Computed values

r2SCAN gives a Sb-for-As substitution (SbAs) (4-fold site) in Ca₂Cu₄GeAs₃ in No. 21 (site fraction 1/9) a density of states within about 0.4 eV of the Fermi energy of 0.264 states/eV per atom.
HSE06 predicts that Ga2Al4N5P in P3m1 has a density of states within about 0.4 eV of the Fermi energy of 0.031 states/eV per atom.
r²SCAN+D3(BJ)+SOC predicts that SrPt2CuGa in I-4m2 has a density of states within about 0.4 eV of the Fermi energy of 0.415 states/eV per atom.
HSE06 gives Ag₂Sn in No. 63 a density of states within about 0.4 eV of the Fermi energy of 0.239 states/eV per atom.
HSE06 gives fluorite-type PtAl₂ in No. 225 a density of states within about 0.4 eV of the Fermi energy of 0.329 states/eV per atom.
PBEsol gives U2ReAl3 in P63/mmc a density of states within about 0.4 eV of the Fermi energy of 1.585 states/eV per atom, a spin polarization near the Fermi level of 41.23 %, a highest Γ-point phonon frequency of the simulation cell of 492.0 cm-1 and a maximum local spin moment of 1.681 μ_B.
HSE06 predicts that ZrFe6P4 in P-6m2 has a density of states within about 0.4 eV of the Fermi energy of 0.260 states/eV per atom.
PBEsol predicts that a neutral In vacancy defect (VIn) (4-fold site) in RbIn₄ in No. 139 (25-site supercell) has a density of states within about 0.4 eV of the Fermi energy of 0.399 states/eV per atom.
r2SCAN gives a neutral Ag vacancy defect (VAg) (5-fold site) in Sr₂Ag₃In₄Sn in No. 115 (30-site supercell) a density of states within about 0.4 eV of the Fermi energy of 0.418 states/eV per atom.
r²SCAN+SOC gives a neutral Nb vacancy defect (VNb) (site 2 of 2) in ordered Ta₀.₂Nb₀.₈C in No. 166 (40-site supercell) a density of states within about 0.4 eV of the Fermi energy of 0.310 states/eV per atom.
r2SCAN gives Sn₃Pb₃C₄Ge₂ in No. 25 a density of states within about 0.4 eV of the Fermi energy of 0.138 states/eV per atom.
HSE06 gives Ti₂Ta₂NbWCo₂ in No. 115 (2/2 superlattice) a density of states within about 0.4 eV of the Fermi energy of 0.461 states/eV per atom.
HISS predicts that Zr₃TaN₂ in No. 63 has a density of states within about 0.4 eV of the Fermi energy of 0.325 states/eV per atom.
PBEsol predicts that Ba₅Mg₆ in No. 187 has a density of states within about 0.4 eV of the Fermi energy of 1.020 states/eV per atom, a polycrystalline shear modulus in the Voigt-Reuss-Hill approximation of 8.56 GPa, a Hill-averaged Young's modulus of 22.14 GPa, a second-order elastic constant C11 of 32.01 GPa, a second-order elastic constant C12 of 10.48 GPa and a second-order elastic constant C13 of 9.43 GPa.
r²SCAN+D3(BJ)-ATM predicts that an In-for-Pd substitution (InPd) (next to 4 Ag, 2 Nb and 6 Pd) in NbPd₅Ag₂ in No. 139 (site fraction 1/20) has a density of states within about 0.4 eV of the Fermi energy of 0.456 states/eV per atom.
r²SCAN+D3(BJ) predicts that a Sb-for-S substitution (SbS) (site 2 of 3) in HfSnS₃Te in No. 156 (site fraction 1/12) (remark: doubtful) has a density of states within about 0.4 eV of the Fermi energy of 0.243 states/eV per atom.
HSE06 gives TiNb₂AlC₂ in No. 194 (cell parameters taken from TiMo₂AlC₂) a density of states within about 0.4 eV of the Fermi energy of 0.208 states/eV per atom, a polycrystalline shear modulus in the Voigt-Reuss-Hill approximation of 188.1 GPa, a Hill-averaged Young's modulus of 464.7 GPa, a second-order elastic constant C11 of 550.5 GPa, a second-order elastic constant C12 of 168.4 GPa and a second-order elastic constant C13 of 181.2 GPa.
PBEsol gives D03 Fe₃Si (spin-restricted) a density of states within about 0.4 eV of the Fermi energy of 2.261 states/eV per atom and an energy difference E − E(FM start) of 307.6 meV per Fe atom.
HSE06 gives SnPbGe₄ in No. 8 a density of states within about 0.4 eV of the Fermi energy of 0.100 states/eV per atom and a mixing energy relative to SnGe₂ and PbGe₂ in the Imma structure of 11.34 meV per atom.
r2SCAN predicts that YHf₅In₈ in No. 8 (middle dopant pair) has a density of states within about 0.4 eV of the Fermi energy of 0.642 states/eV per atom.
r2SCAN gives La₄Pt₂Pd₂AsP₃ in No. 44 a density of states within about 0.4 eV of the Fermi energy of 0.328 states/eV per atom and a mixing energy relative to La₂PtPdP₂ and La₂PtPdAs₂ in the P6̄m2 structure of 3.847 meV per atom.
r²SCAN+SOC predicts that Y₂Pd₆B in No. 225 has a density of states within about 0.4 eV of the Fermi energy of 0.400 states/eV per atom.
optB88-vdW gives NiAg in No. 51 (↑↓↑↓ spin stacking of (010) planes) a density of states within about 0.4 eV of the Fermi energy of 1.700 states/eV per atom and a maximum local spin moment of 0.000 μ_B.
PBEsol predicts that a neutral Zr vacancy defect (VZr) (site 2 of 4) in Hf₃Zr₄CN₆ in No. 1 (28-site supercell) has a density of states within about 0.4 eV of the Fermi energy of 0.255 states/eV per atom.
BEEF-vdW predicts that Cd substituting for Al (next to 2 Co, 2 Ni and 4 Pt) in CoPt3Ni2Al6 in C2/m (1 in 12) (remark: not the ground state) has a density of states within about 0.4 eV of the Fermi energy of 0.411 states/eV per atom, a spin polarization near the Fermi level of -12.27 %, a net spin magnetization integrated over the cell of 2.295 μ_B and a maximum local spin moment of 1.030 μ_B.
PBEsol predicts that W2Mo2Si7Ge in I4mm has a density of states within about 0.4 eV of the Fermi energy of 0.138 states/eV per atom, a polycrystalline shear modulus in the Voigt-Reuss-Hill approximation of 190.4 GPa, a Hill-averaged Young's modulus of 443.7 GPa, a highest Γ-point phonon frequency of the simulation cell of 435.9 cm-1, a mixing energy relative to WMoGe₄ and WMoSi₄ in the P4/mmm structure of 7.932 meV per atom and a Poisson's ratio (Voigt–Reuss–Hill average) of 0.165.
r²SCAN+rVV10 gives Zr₁₂Cu₃Ni in No. 139 a density of states within about 0.4 eV of the Fermi energy of 0.867 states/eV per atom.
rev-vdW-DF2 predicts that Mg₃RhPt₂ in No. 164 has a density of states within about 0.4 eV of the Fermi energy of 0.253 states/eV per atom.
PBEsol gives Li substituting for Nb in NbO in Pm-3m (16.7% Li) a density of states within about 0.4 eV of the Fermi energy of 0.399 states/eV per atom.
HSE06 gives Ga₃AlSbP₂N in No. 25 a density of states within about 0.4 eV of the Fermi energy of 0.052 states/eV per atom, a polycrystalline shear modulus in the Voigt-Reuss-Hill approximation of 53.12 GPa, a Hill-averaged Young's modulus of 132.7 GPa, a highest Γ-point phonon frequency of the simulation cell of 543.5 cm-1, a mixing energy relative to Ga₃AlSb₃N and Ga₃AlP₃N in the Pmm2 structure of 12.69 meV per atom and a Poisson's ratio (Voigt–Reuss–Hill average) of 0.249.
HSE06 gives a Mo-for-Ta substitution (MoTa) (site 3 of 3) in Ta₆TiC₇ in No. 166 (x_Mo = 5.56%) a density of states within about 0.4 eV of the Fermi energy of 0.253 states/eV per atom.
LAK gives K₂Ga₂O₂TeS in No. 25 (3/3 superlattice) (remark: doubtful: the k-mesh, or the interpolation on it, may be too coarse) a density of states within about 0.4 eV of the Fermi energy of 0.142 states/eV per atom.